First-principles data

We ran DFT-PBEsol on LiRbTe (space group F-43m, #216) (remark: doubtful: the cell is unstable against strain in DFT) and found that its elastic constant C11 is 27.67 GPa, its elastic constant C12 is 11.02 GPa and its elastic constant C44 is -20.67 GPa.